AgBaPO4 in P-42c, no. 112
functional: r2SCAN meta-GGA
cell volume (14 atoms): 274.8 Å³

RuGe2 in I4/mcm, no. 140
functional: HSE06 hybrid DFT
unit cell volume (12 atoms): 183.3 Å³
volume per atom: 15.27 Å³